DFT results

rhombohedral ScInTe3 in R3m, No. 160 was studied in a fit to the RPA's screening (on r2SCAN's bands), where its inverse range of the screening equals 1.16 Å⁻¹.
sulvanite-type Cu3VTe4 in P-43m was studied in a fit to the RPA's screening (on r2SCAN's bands), where its inverse range of the screening equals 1.22 Å⁻¹.
Within a fit to the RPA's screening (on r2SCAN's bands), CuPt-type InGaP2 is found to have an inverse range of the screening of 1.22 Å⁻¹.
orthorhombic barium tetratitanate (BaTi4O9) in Pmmn, No. 59 was studied in a fit to the RPA's screening (on r2SCAN's bands), where its inverse range of the screening equals 1.39 Å⁻¹.